We ran DFT-r2SCAN on ThPb in P4/mmm and found that its unit cell volume is 60.62 Å³ and its number of formula units Z is 1.
When Mg2TiH6 in I4/mmm is calculated with DFT-r2SCAN, the unit cell volume is 166.3 Å³ and the number of atoms in the cell is 18.
We ran MACE-MPA-0 (machine-learned potential) on titanium (Ti) in Pm-3n and found that its unit cell volume (8 atoms) is 138.1 Å³.
We ran r2SCAN0 on CdPbSTe in Pmm2 and found that its unit cell volume (Z = 1) is 120.3 Å³.
We ran MACE-MPA-0 (machine-learned potential) on Y3ScO in Pm-3m and found that its unit cell volume is 117.2 Å³, its number of atoms in the cell is 5 and its volume per atom is 23.45 Å³.
When BaSrNi2O6 in Fm-3m is calculated with DFT-HSE06 (remark: doubtful), the unit cell volume is 467.5 Å³ and the number of formula units Z is 4.
We ran r2SCAN+U on K3V3O8 in P-3m1 and found that its unit cell volume is 203.3 Å³ and its number of formula units Z is 1.
When KNaLiAsS4 in I-4 is calculated with PET-MAD-S 1.6 (machine-learned potential), the unit cell volume is 382.0 Å³, the number of formula units Z is 2 and the volume per atom is 23.87 Å³.
We ran PET-MAD-S 1.6 (machine-learned potential) on Ba4As9P3 in P1 and found that its unit cell volume (16 atoms) is 448.5 Å³.
We ran DFT-PBEsol on CaAgSb in Pnma and found that its unit cell volume is 287.4 Å³ and its number of atoms in the cell is 12.
When ZrHf2TiSe8 in C222 is calculated with MACE-MPA-0 (machine-learned potential), the unit cell volume is 634.4 Å³, the number of atoms in the cell is 24 and the volume per atom is 26.43 Å³.
We ran r2SCAN+rVV10 on HgGaAlSe4 in I-4 and found that its unit cell volume (14 atoms) is 356.9 Å³.
We ran DFT-r2SCAN on Y7Fe6Co16 in Fm-3m and found that its unit cell volume is 1754 Å³, its number of formula units Z is 4 and its volume per atom is 15.12 Å³.
When Ca5Zn4 in P21/c is calculated with DFT-r2SCAN, the unit cell volume is 503.5 Å³ and the number of atoms in the cell is 18.
When cation-ordered wurtzite Zn3WN4 is calculated with DFT-r2SCAN, the unit cell volume is 195.4 Å³ and the number of formula units Z is 2.
We ran r2SCAN+rVV10 on ZnTi2GeS6 in Pm and found that its unit cell volume is 1574 Å³ and its number of formula units Z is 8.
We ran r2SCAN+D4 on HCl in P-6c2 and found that its unit cell volume (Z = 6) is 238.7 Å³.
We ran MACE-MPA-0 (machine-learned potential) on Ta8Co3NiAl12 in R-3m and found that its unit cell volume (hexagonal axes, Z = 3) is 1066 Å³.
When WNiB2 in Pnma is calculated with DFT-r2SCAN, the unit cell volume is 145.3 Å³ and the number of atoms in the cell is 16.
When Cd2Be3Se5 in I-4m2 is calculated with DFT-PBEsol, the unit cell volume is 419.3 Å³ and the number of atoms in the cell is 20.
We ran DFT-r2SCAN on YFe6Al6 in Immm and found that its unit cell volume (Z = 2) is 368.9 Å³.
We ran PET-OMAD-S+D3(BJ) (machine-learned potential) on KMgAgTe2 in I-4m2 and found that its unit cell volume (Z = 2) is 274.9 Å³.
When In2GaN3 in P3m1 is calculated with DFT-PBEsol, the unit cell volume (Z = 1) is 84.72 Å³ and the volume per atom is 14.12 Å³.
When SrCaPd2Al6 in Amm2 is calculated with DFT-PBEsol, the unit cell volume is 399.0 Å³, the number of atoms in the cell is 20 and the volume per atom is 19.95 Å³.